formula	symmetry	functional	result
W₅RhIr₄ intermetallic	P4/mmm	DFT-r2SCAN	formation energy relative to the convex hull 14 meV/atom; cohesion energy 7.64 eV per atom; density of states at the Fermi energy 0.40 per eV per atom; bare linear specific-heat coefficient γb 9.5 mJ/(mol K²); ρ 20.04 g/cm³; SOC-corrected formation energy -0.257 eV per atom
BaSc₂F₈ (barium scandium fluoride)	C2/m	DFT-r2SCAN	constant-volume heat capacity (Cv, 50 K) 34 J/(mol K); constant-volume heat capacity (Cv, 100 K) 104 J/(mol K); constant-volume heat capacity (Cv, 200 K) 196 J/(mol K); constant-volume heat capacity (Cv, 298 K) 233 J/(mol K); constant-volume heat capacity (Cv, 600 K) 263 J/(mol K); constant-volume heat capacity (Cv, 1000 K) 271 J/(mol K)
TiW	Cmmm	DFT-r2SCAN	formation energy relative to the convex hull 44 meV/atom; cohesion energy 6.34 eV per atom; density of states at the Fermi energy 1.05 per eV per atom; bare linear specific-heat coefficient γb 4.96 mJ/(mol K²); ρ 11.99 g/cm³; SOC-corrected formation energy 0.001 eV per atom
Ta₂Ni₉Ir intermetallic	P-1	DFT-r2SCAN	formation energy relative to the convex hull 121 meV/atom; cohesion energy 5.57 eV per atom; density of states at the Fermi energy 0.81 per eV per atom; bare linear specific-heat coefficient γb 22.9 mJ/(mol K²); ρ 12.53 g/cm³; SOC-corrected formation energy -0.162 eV per atom